DFT results

According to r²SCAN+SOC, BaAgAs (space group P63/mmc) (remark: The undoped crystal's own electrons and holes change the coefficient by 10 μV/K or more up to 10¹⁸ per cm³ at 600 K and up to 10¹⁹ at 900 K, and the second set's often at heavier doping and lower temperature too. Those values hang on the gap, and on giving electrons and holes the same relaxation time. r2SCAN usually makes a gap too narrow. HSE06 gives these bands a gap of 0.65 eV) has a undoped Seebeck coefficient with scattering by density of states (300 K) of -345 μV/K and a undoped Seebeck coefficient with scattering by density of states (900 K) of 114 μV/K. At the r²SCAN+SOC level, Cu6 S8 Sn1 W1 (space group F4̄3m) (remark: The undoped crystal's own electrons and holes change the coefficient by 10 μV/K or more up to 10¹⁸ per cm³ at 600 K and up to 10¹⁹ at 900 K, and the second set's often at heavier doping and lower temperature too. Those values hang on the gap, and on giving electrons and holes the same relaxation time. r2SCAN usually makes a gap too narrow. HSE06 gives these bands a gap of 1.60 eV) shows a undoped Seebeck coefficient with scattering by density of states (600 K) of -612 μV/K and a undoped Seebeck coefficient with scattering by density of states (900 K) of -410 μV/K.